{"formula": "monoclinic NiP2", "xc": "PBEsol", "cell volume V (Z = 4) [Å³]": 170.3}
{"formula": "Hf3In2Ga intermetallic", "sg": "Cmmm, No. 65", "xc": "r2SCAN", "unit cell volume [Å³]": 243.2, "number of formula units Z": 2}
{"formula": "InSbTe2", "sg": "P21/m, No. 11", "xc": "r²SCAN+rVV10", "unit-cell volume (Z = 2) [Å³]": 250.5}
{"formula": "Y2W2O7", "sg": "I41/a", "xc": "r²SCAN+U", "conventional cell volume (44 atoms) [Å³]": 549.1}
{"formula": "Sc6PtAl5 intermetallic", "sg": "Cmmm, No. 65", "xc": "r2SCAN", "unit cell volume [Å³]": 455.3, "number of formula units Z": 2}
{"formula": "Zn4S3Se", "sg": "Pm, No. 6", "xc": "PBEsol+D3(BJ)", "volume of the conventional unit cell [Å³]": 310.0, "number of atoms in the cell": 16, "volume per atom [Å³]": 19.38}
{"formula": "MnPdNiGe (manganese palladium nickel germanide)", "sg": "F-43m, No. 216", "xc": "PET-OMat-S (machine-learned potential)", "cell volume (16 atoms) [Å³]": 218.6, "volume per atom [Å³]": 13.66}
{"formula": "Cu2ZnSnSe4 (copper zinc tin selenide)", "sg": "I-42m, No. 121", "xc": "PET-OMat-S+D3(BJ) (machine-learned potential)", "volume of the unit cell (Z = 2) [Å³]": 365.7}
{"formula": "RhCuAl4", "sg": "P4/mmm", "xc": "PBEsol", "unit cell volume (6 atoms) [Å³]": 98.06}
{"formula": "Fr2TeS2", "sg": "Cmc21, No. 36", "xc": "PET-MAD-S 1.6 (machine-learned potential)", "unit cell volume [Å³]": 785.1, "number of formula units Z": 4, "volume per atom [Å³]": 39.26}
{"formula": "LuPd4P2", "sg": "P42/mnm", "xc": "PBEsol", "unit cell volume [Å³]": 215.5, "number of atoms in the cell": 14}
{"formula": "Al2AsSb", "sg": "Pmn21, No. 31", "xc": "MACE-MPA-0 (machine-learned potential)", "volume of the conventional unit cell [Å³]": 210.5, "number of formula units Z": 2}
{"formula": "Hf2ZrN4 (hafnium zirconium nitride)", "sg": "Fd-3m, No. 227", "xc": "revPBE", "unit-cell volume [Å³]": 764.0, "number of formula units Z": 8}
{"formula": "PtLi3 intermetallic", "sg": "Pmmm, No. 47", "xc": "MACE-MPA-0 (machine-learned potential)", "volume of the unit cell (Z = 1) [Å³]": 59.68}
{"formula": "6H-ZnS", "xc": "SevenNet-l3i5 (machine-learned potential)", "cell volume V (12 atoms) [Å³]": 243.0}
{"formula": "Li3AcAsP", "sg": "C2/m, No. 12", "xc": "PET-OMat-S (machine-learned potential)", "cell volume V (Z = 4) [Å³]": 475.0, "volume per atom [Å³]": 19.79}
{"formula": "Mn2AlSi (manganese aluminum silicide)", "sg": "I4mm, No. 107", "xc": "PET-OMat-S (machine-learned potential)", "volume of the unit cell [Å³]": 103.9, "number of formula units Z": 2}
{"formula": "MgZr4InC2 (magnesium zirconium indium carbide)", "sg": "P-6m2, No. 187", "xc": "OFR2", "cell volume [Å³]": 147.6, "number of formula units Z": 1}
{"formula": "InGaAl2N4", "sg": "P-42m", "xc": "revPBE", "unit cell volume (8 atoms) [Å³]": 98.20, "volume per atom [Å³]": 12.28}
{"formula": "Ta6Co16Si7 (tantalum cobalt silicide)", "sg": "Fm-3m, No. 225", "xc": "r2SCAN", "conventional cell volume (Z = 4) [Å³]": 1376, "volume per atom [Å³]": 11.86}
{"formula": "CaScTeSe", "sg": "R3m", "xc": "PET-OMat-S (machine-learned potential)", "volume of the unit cell (hexagonal axes, Z = 3) [Å³]": 309.2}
{"formula": "MgAgPtZn", "sg": "F-43m", "xc": "r2SCAN", "unit cell volume [Å³]": 248.8, "number of formula units Z": 4}
{"formula": "InAuNiSn intermetallic", "sg": "C2/m, No. 12", "xc": "r²SCAN+rVV10", "unit cell volume (Z = 4) [Å³]": 308.4}
{"formula": "Ta2PdSi2 (tantalum palladium silicide)", "sg": "Immm, No. 71", "xc": "LDA", "cell volume V (10 atoms) [Å³]": 146.6, "volume per atom [Å³]": 14.66}
{"formula": "Co2Pt2IrAl", "sg": "P4mm", "xc": "HSE06", "unit-cell volume (6 atoms) [Å³]": 83.55}
{"formula": "Fe6CoPt intermetallic", "sg": "P4/mmm, No. 123", "xc": "PBE", "unit cell volume [Å³]": 98.53, "number of atoms in the cell": 8}
{"formula": "TiAs2S6", "sg": "R3, No. 146", "xc": "PET-OMAD-S+D3(BJ) (machine-learned potential)", "cell volume V (hexagonal axes, 27 atoms) [Å³]": 566.6, "volume per atom [Å³]": 20.99}
{"formula": "Ca2PtO4 (calcium platinum oxide)", "sg": "Pbam, No. 55", "xc": "MACE-MPA-0 (machine-learned potential)", "unit cell volume (14 atoms) [Å³]": 180.2}
{"formula": "ZnGa2S2Te2", "sg": "C2, No. 5", "xc": "PET-OMAD-S+D3(BJ) (machine-learned potential)", "unit cell volume (Z = 2) [Å³]": 336.2}
{"formula": "Al3NP2", "sg": "P3m1, No. 156", "xc": "LDA", "volume of the unit cell (Z = 1) [Å³]": 98.62}
{"formula": "Li4TaNb3O12 (lithium tantalum niobium oxide)", "sg": "R3, No. 146", "xc": "PBE", "cell volume (hexagonal axes, 60 atoms) [Å³]": 651.4, "volume per atom [Å³]": 10.86}
{"formula": "MnPS3", "sg": "C2/m, No. 12", "xc": "B3LYP", "remark": "it relaxed far from the starting structure", "unit cell volume (Z = 4) [Å³]": 718.6}